Calculated properties

When VTiTaC3 in Imm2 is calculated with WC, the density of electronic states g(E) within roughly 0.2 eV on either side of the Fermi level is 0.392 states/eV per atom.